At the PET-OMat-S (machine-learned potential) level, ThSi2-type YSi2 (I41/amd) shows a conventional cell volume (Z = 4) of 231.4 Å³ and a volume per atom of 19.28 Å³.
At the r2SCAN+U level, Mo2O5 (Fddd, no. 70) shows a conventional cell volume (Z = 16) of 1690 Å³.
According to DFT (r2SCAN), Rh4IrCu (C2/m, no. 12) has a conventional cell volume (12 atoms) of 162.5 Å³.
At the r2SCAN+rVV10 level, Ba3Bi2RuO9 (P-1, no. 2) shows a conventional cell volume of 465.0 Å³ and a number of formula units Z of 2.
According to PBE+U, Eu3Pd6Ge2 (Im-3m, no. 229) has a conventional cell volume of 918.3 Å³ and a number of formula units Z of 4.
At the r2SCAN+rVV10 level, RbYS2 (R-3m) shows a conventional cell volume (hexagonal axes) of 323.8 Å³ and a number of formula units Z of 3.
According to DFT (PBE), MgCr2Se4 (Fd-3m, no. 227) has a conventional cell volume of 1245 Å³ and a number of formula units Z of 8.
According to HSE12s+SOC, Sr2Ir (I4/mcm, no. 140) has a conventional cell volume of 362.1 Å³ and a number of atoms in the cell of 12.
According to DFT (r2SCAN), Nb3Mo5 (Imm2, no. 44) has a conventional cell volume (Z = 2) of 262.7 Å³.
At the hybrid DFT (HSE06) level, CaInO6I (P312, no. 149) shows a conventional cell volume of 123.0 Å³ and a number of atoms in the cell of 9.
According to DFT-LDA, InB3N2As2 (Pmm2, no. 25) has a conventional cell volume of 111.0 Å³ and a number of atoms in the cell of 8.
At the PET-OMat-S (machine-learned potential) level, cubic Cu2Te shows a conventional cell volume of 232.5 Å³ and a number of atoms in the cell of 12.
At the DFT (PBE) level, AgCuGa2Se4 (I-4, no. 82) shows a conventional cell volume (Z = 2) of 387.2 Å³ and a volume per atom of 24.20 Å³.
At the vdW-DF3-opt1 level, Ag8Zr (I4/mmm) shows a conventional cell volume (18 atoms) of 315.2 Å³.
At the DFT (r2SCAN) level, Mn2FeCo3Si2 (R3m, no. 160) shows a conventional cell volume (hexagonal axes, 24 atoms) of 265.0 Å³ and a volume per atom of 11.04 Å³.
According to DFT (r2SCAN), Ti2Pt3Ni3 (Pmmm, no. 47) has a conventional cell volume (Z = 1) of 106.7 Å³.
According to r2SCAN+D3(BJ), BAl2PAs2 (I-4m2, no. 119) has a conventional cell volume (Z = 2) of 225.1 Å³.
At the DFT (PBEsol) level, Cu2AgSn (Fm-3m, no. 225) shows a conventional cell volume (16 atoms) of 244.8 Å³.
According to DFT (r2SCAN), FeB-type LaSi has a conventional cell volume of 207.2 Å³ and a number of formula units Z of 4.
At the hybrid DFT (HSE06) level, Na23AgSi12O36 (P1, no. 1) shows a conventional cell volume of 930.2 Å³ and a number of atoms in the cell of 72.
At the DFT (PBEsol) level, BiSb (F-43m, no. 216) shows a conventional cell volume of 348.0 Å³ and a number of atoms in the cell of 8.
According to DFT (PBEsol), Ti3CuRh2 (P4/mmm, no. 123) has a conventional cell volume of 85.74 Å³ and a number of formula units Z of 1.
At the r2SCAN+rVV10 level, Cs2NiTe2S (P-1, no. 2) shows a conventional cell volume of 409.9 Å³ and a number of atoms in the cell of 12.
According to SCAN, ordered Mg0.5Cd0.5SnO3 (R3, no. 146) has a conventional cell volume (hexagonal axes, 30 atoms) of 359.9 Å³ and a volume per atom of 12.00 Å³.